Calculations on Ba$_{3}$Ge$_{4}$Si$_{2}$ in No. 12 with DFT-r2SCAN yield a volume of the conventional unit cell (Z = 2) of 506.7 Å³. With r²SCAN+rVV10, we obtain for indium(III) selenide in No. 164 a unit cell volume (Z = 1) of 129.7 Å³. Calculations on Pr$_{2}$Pd$_{2}$Pb in No. 127 with DFT-r2SCAN yield a unit-cell volume of 246.7 Å³ and a number of atoms in the cell of 10. Calculations on TaPtS$_{3}$Se in No. 156 with rVV10 yield a volume of the unit cell of 123.3 Å³, a number of formula units Z of 1 and a volume per atom of 20.55 Å³. With DFT-PBEsol, we obtain for copper indium telluride in No. 160 a cell volume (hexagonal axes) of 351.9 Å³ and a number of formula units Z of 3. With DFT-PBE, we obtain for WCrAl$_{10}$ in No. 149 a volume of the conventional unit cell of 181.4 Å³ and a number of atoms in the cell of 12. Calculations on Sc$_{2}$Th$_{2}$CN$_{3}$ in No. 166 with DFT-r2SCAN yield a conventional cell volume (hexagonal axes, Z = 6) of 718.6 Å³ and a volume per atom of 14.97 Å³. Calculations on BaCaCuN in No. 63 with DFT-HSE06 yield a cell volume V (Z = 4) of 380.4 Å³ and a volume per atom of 23.77 Å³. With r²SCAN+rVV10, we obtain for C$_{36}$H$_{28}$N$_{2}$NiO$_{2}$ in No. 2 a unit cell volume of 650.0 Å³ and a number of atoms in the cell of 69. Calculations on Sr$_{2}$AuSb in No. 38 with TPSS yield a unit cell volume of 258.4 Å³ and a number of formula units Z of 2. With r²SCAN+rVV10, we obtain for Zn3AsTe2 in P63mc a unit cell volume (12 atoms) of 309.5 Å³. Calculations on silicon diarsenide in No. 62 with DFT-r2SCAN yield a unit-cell volume (Z = 8) of 587.8 Å³. With DFT-r2SCAN, we obtain for YRu2Zn2C in P4/mmm a volume of the conventional unit cell (6 atoms) of 89.76 Å³. Calculations on FeMnSb2O8 in Cmmm with DFT-PBEsol yield a volume of the unit cell (Z = 2) of 263.6 Å³ and a volume per atom of 10.98 Å³. With r²SCAN+rVV10, we obtain for SnNbTe$_{6}$ in No. 12 a volume of the unit cell of 973.8 Å³, a number of formula units Z of 4 and a volume per atom of 30.43 Å³. With MACE-MPA-0 (machine-learned potential), we obtain for VMo in No. 129 a volume of the conventional unit cell of 58.77 Å³ and a number of atoms in the cell of 4.